Computed values

Pd2Al [Pnma] by RPBE => unit cell volume 180.8 Å³, number of atoms in the cell 12
LaMgZn [Pmma] by r2SCAN => unit cell volume 152.4 Å³, number of formula units Z 2
BaPdP [No. 194] by WC => unit cell volume (6 atoms) 142.5 Å³, volume per atom 23.75 Å³
FePtPd2Ni4 [P4mm] by EAM (force field) => unit cell volume 98.71 Å³, number of formula units Z 1, volume per atom 12.34 Å³